When LiNiFeV₂O₈ (P1̄, no. 2) is calculated with r²SCAN+U, the unit cell volume (Z = 1) is 138.6 Å³. When Hf₂ZrSnSe₈ (P3m1, no. 156) is calculated with vdW-DF2, the unit cell volume is 344.7 Å³, the number of atoms in the cell is 12 and the volume per atom is 28.72 Å³. We ran GGA-PBEsol on Ba2NiAl (R3m) and found that its unit cell volume (hexagonal axes, Z = 3) is 416.3 Å³. When La₃Sb₂Te (Immm, no. 71) is calculated with GGA-PBEsol, the unit cell volume is 399.4 Å³ and the number of formula units Z is 2. We ran r²SCAN on ScZr3C2 (P2/m) and found that its unit cell volume is 837.1 Å³ and its number of formula units Z is 8. We ran r²SCAN on Mg5Sn2Si2 (Cmce) and found that its unit cell volume (36 atoms) is 763.9 Å³. When SrIn4 (I4/mmm) is calculated with r²SCAN+SOC, the unit cell volume is 291.5 Å³ and the number of formula units Z is 2. When MnCoPtAl (F4̄3m, no. 216) is calculated with r²SCAN, the unit cell volume (Z = 4) is 211.7 Å³ and the volume per atom is 13.23 Å³.